First-principles data

compound  space group  functional  result
ordered MgSe$_{0.5}$Te$_{0.5}$  R$\bar{3}$m  r²SCAN  cell volume V (hexagonal axes) 279.3 Å³; number of atoms in the cell 12
Li$_{2}$TeO$_{3}$  P321  r²SCAN+D3(BJ)  cell volume V 150.1 Å³; number of formula units Z 2
ZrPdIn  P63/mmc  PBEsol  cell volume V 110.8 Å³; number of formula units Z 2
BaSnS2  P21/c  PBE  cell volume V (Z = 4) 486.4 Å³